PBEsol run on BaCa3O4 (Cmmm) finished: average volume per atom = 15.4 Å³/atom